Q: What does r2SCAN+D4 give for BrClI2K2Mg (Immm)?
A: The unit cell volume (14 atoms) is 466.6 Å³.

Task: estimate the PBEsol result for GePt2 (P6_3/mmc).
Answer: unit cell volume (6 atoms) 91.76 Å³ and volume per atom 15.29 Å³